Calculated properties

r2SCAN+rVV10 shifted to the HSE06 gap run on KLiIn2Br8 (I-4m2) finished: onset of direct absorption at 1 per μm = 3.94 eV, calculated onset above band gap = 0.03 eV, onset of direct absorption at 10 per μm = 4.53 eV, direct absorption at 589 nm = 0.00 per μm, efficiency of an ideal solar cell 0.5 μm thick by direct absorption = 0.1 %
r2SCAN shifted to the HSE06 gap run on orthorhombic NdBO3 (remark: 4f levels left out) finished: onset of direct absorption at 1 per μm = 6.60 eV, calculated onset above band gap = 0.22 eV, onset of direct absorption at 10 per μm = 7.52 eV, direct absorption at 589 nm = 0.00 per μm, efficiency of an ideal solar cell 0.5 μm thick by direct absorption = 0.0 %
r2SCAN+U shifted to the HSE06 gap run on trigonal Gd1 Mn1 O6 Sb1 (#149) finished: onset of direct absorption at 1 per μm = 4.35 eV, calculated onset above band gap = 0.17 eV, onset of direct absorption at 10 per μm = 4.46 eV, direct absorption at 589 nm = 0.00 per μm, efficiency of an ideal solar cell 0.5 μm thick by direct absorption = 0.0 %
r2SCAN shifted to the HSE06 gap run on monoclinic F7 Rb3 Y1 (#8) finished: onset of direct absorption at 1 per μm = 3.15 eV, calculated onset above band gap = 0.01 eV, onset of direct absorption at 10 per μm = 3.44 eV, direct absorption at 589 nm = 0.00 per μm, efficiency of an ideal solar cell 0.5 μm thick by direct absorption = 2.8 %
r2SCAN+rVV10 shifted to the HSE06 gap run on C12H28N4O2P2 (P-1) finished: onset of direct absorption at 1 per μm = 4.14 eV, calculated onset above band gap = 0.13 eV, onset of direct absorption at 10 per μm = 5.17 eV, direct absorption at 589 nm = 0.00 per μm, efficiency of an ideal solar cell 0.5 μm thick by direct absorption = 0.0 %
r2SCAN+rVV10 shifted to the HSE06 gap run on Pa(HPO3)2 (P-3m1) finished: onset of direct absorption at 1 per μm = 5.16 eV, calculated onset above band gap = 1.62 eV, onset of direct absorption at 10 per μm = 7.78 eV, direct absorption at 589 nm = 0.00 per μm, efficiency of an ideal solar cell 0.5 μm thick by direct absorption = 0.3 %
r2SCAN+rVV10 shifted to the HSE06 gap run on rhombohedral Ag1 Ca2 Cl6 Tl1 (#146) finished: onset of direct absorption at 1 per μm = 5.00 eV, calculated onset above band gap = 0.04 eV, onset of direct absorption at 10 per μm = 5.45 eV, direct absorption at 589 nm = 0.00 per μm, efficiency of an ideal solar cell 0.5 μm thick by direct absorption = 0.0 %
r2SCAN+rVV10 shifted to the HSE06 gap run on orthorhombic B1 P1 S4 (#23) finished: onset of direct absorption at 1 per μm = 3.85 eV, calculated onset above band gap = 0.76 eV, onset of direct absorption at 10 per μm = 4.25 eV, direct absorption at 589 nm = 0.00 per μm, efficiency of an ideal solar cell 0.5 μm thick by direct absorption = 0.5 %
r2SCAN shifted to the HSE06 gap run on orthorhombic perovskite MgTiO3 finished: onset of direct absorption at 1 per μm = 4.09 eV, calculated onset above band gap = 0.10 eV, onset of direct absorption at 10 per μm = 4.30 eV, direct absorption at 589 nm = 0.00 per μm, efficiency of an ideal solar cell 0.5 μm thick by direct absorption = 0.0 %
r2SCAN shifted to the HSE06 gap run on rhombohedral F6 Ga1 Nb1 (#148) finished: onset of direct absorption at 1 per μm = 4.26 eV, calculated onset above band gap = 0.00 eV, onset of direct absorption at 10 per μm = 4.38 eV, direct absorption at 589 nm = 0.00 per μm, efficiency of an ideal solar cell 0.5 μm thick by direct absorption = 0.0 %
r2SCAN+rVV10 shifted to the HSE06 gap run on triclinic C20H14O10Zn (#2) finished: onset of direct absorption at 1 per μm = 3.52 eV, calculated onset above band gap = 0.02 eV, onset of direct absorption at 10 per μm = 3.54 eV, direct absorption at 589 nm = 0.00 per μm, efficiency of an ideal solar cell 0.5 μm thick by direct absorption = 1.2 %
r2SCAN shifted to the HSE06 gap run on Sm5As2O10Cl (C2/m) (remark: 4f levels left out) finished: onset of direct absorption at 1 per μm = 4.62 eV, calculated onset above band gap = 0.07 eV, onset of direct absorption at 10 per μm = 4.83 eV, direct absorption at 589 nm = 0.00 per μm, efficiency of an ideal solar cell 0.5 μm thick by direct absorption = 0.0 %
r2SCAN+rVV10 shifted to the HSE06 gap run on triclinic C13H14BClN4O4 (#2) finished: onset of direct absorption at 1 per μm = 4.34 eV, calculated onset above band gap = 0.02 eV, onset of direct absorption at 10 per μm = 4.36 eV, direct absorption at 589 nm = 0.00 per μm, efficiency of an ideal solar cell 0.5 μm thick by direct absorption = 0.0 %
r2SCAN shifted to the HSE06 gap run on triclinic F6 Hg1 Na2 Pd1 (#1) finished: onset of direct absorption at 1 per μm = 3.70 eV, calculated onset above band gap = 0.33 eV, onset of direct absorption at 10 per μm = 5.74 eV, direct absorption at 589 nm = 0.00 per μm, efficiency of an ideal solar cell 0.5 μm thick by direct absorption = 0.7 %
r2SCAN+U shifted to the HSE06 gap run on triclinic Ca1 Cr2 O14 P4 (#1) finished: onset of direct absorption at 1 per μm = 4.82 eV, calculated onset above band gap = 0.40 eV, onset of direct absorption at 10 per μm = 5.96 eV, direct absorption at 589 nm = 0.00 per μm, efficiency of an ideal solar cell 0.5 μm thick by direct absorption = 0.0 %
r2SCAN shifted to the HSE06 gap run on monoclinic Na2 Nb4 O11 (#9) finished: onset of direct absorption at 1 per μm = 4.53 eV, calculated onset above band gap = 0.26 eV, onset of direct absorption at 10 per μm = 4.68 eV, direct absorption at 589 nm = 0.00 per μm, efficiency of an ideal solar cell 0.5 μm thick by direct absorption = 0.0 %